When Cs6SbOBr (space group F-43m) is calculated with r2SCAN+rVV10, the cell volume per atom is 41.4 Å³/atom.
When CdSb$_7$As (space group Cm) (treated as non-magnetic) is calculated with r2SCAN+rVV10, the cell volume per atom is 28.3 Å³/atom.